Calculated properties

| Compound | Space group | System | Theory | Remark | Result |
|---|---|---|---|---|---|
| Ag$_2$CrF$_6$ | No. 2 | - | r2SCAN+U | - | constant-volume heat capacity at 50 K 62.1 J/(mol K); constant-volume heat capacity at 100 K 114.3 J/(mol K); constant-volume heat capacity at 200 K 171.0 J/(mol K); constant-volume heat capacity at 298 K 195.3 J/(mol K); constant-volume heat capacity at 600 K 216.0 J/(mol K); constant-volume heat capacity at 1000 K 221.4 J/(mol K) |
| melt-quenched amorphous Hf$_{0.8}$Zr$_{0.2}$O$_x$N$_y$ (N/(N+O) = 0.5) | - | - | r2SCAN+rVV10 | a learned potential made the glass | vibrational entropy at 300 K 2.49 k_B per atom; zero-point energy per atom 67.5 meV/atom |
| Sr3SnOSe4 | Pmc21 | - | PET-MAD, harmonic, at constant volume, on a structure that the potential relaxed and DFT didn't | - | harmonic vibrational heat capacity at T = 298 K using a machine-learning force field (MLFF) 211.5 J/(mol K) |
| TiVC$_2$ | No. 123 | - | GGA-PBEsol | - | direction-averaged CLTE at 300 K 6.515 ×10⁻⁶ K⁻¹; mean Gruneisen parameter ⟨γ⟩ (300 K) 1.851; molar heat capacity at constant pressure and 300 K 70.36 J/(mol K); third-law entropy at 298.15 K 53.32 J/(mol K) |
| Rh$_2$Cu$_3$ | No. 139 | 8 GPa | PBEsol+DMFT | - | electronic specific heat coefficient 26.975 mJ/(mol K²) |
| MgLa$_2$CoC | No. 123 | - | PBEsol+DMFT | - | electronic specific heat coefficient 9.615 mJ/(mol K²) |
| Hf$_3$NiPd$_2$Ga$_3$ | No. 174 | - | r²SCAN | - | cohesion energy 5.22 eV atom⁻¹; N(E$_F$) 0.20 per eV per atom; unrenormalised electronic heat capacity coefficient 4.32 mJ/(mol K²); theoretical density 11.42 g/cc; spin-orbit-corrected formation energy per atom -0.724 eV atom⁻¹ |
| Sc$_3$PtSi$_3$ | No. 12 | - | r²SCAN | - | energy above the ground-state hull 27 meV/atom; cohesion energy 5.57 eV atom⁻¹; N(E$_F$) 0.41 per eV per atom; unrenormalised electronic heat capacity coefficient 6.72 mJ/(mol K²); theoretical density 5.60 g/cc; spin-orbit-corrected formation energy per atom -1.026 eV atom⁻¹ |